Within the study of doping limits (r2SCAN, against HSE06's band edges), antiperovskite GeOSr₃ in Pnma is found to have a p-type Fermi level limit above Ev of -0.59 eV. Within the study of doping limits (r2SCAN+rVV10, against HSE06's band edges), GaSbSe in Pbam is found to have a p-type Fermi level limit above Ev of 0.02 eV and an n-type doping limit below the conduction band minimum of 0.33 eV. Within the study of doping limits (r2SCAN, against HSE06's band edges), CaCdO₄ in P2₁/c is found to have a p-type Fermi level limit above Ev of -0.70 eV.